Computed values

Calculations on monoclinic Ag2PbMnF8 in P2/m, monoclinic with r2SCAN+U yield a hole effective mass along [010] of 4.7 m_0 and an effective hole mass along a direction tilted 2° from the normal to the a–b plane of 13 m_0.
With HSE06, we obtain for hexagonal Ti4GaAlN2 in P-6m2, hexagonal an atomic volume of 12.8 Å³ per atom.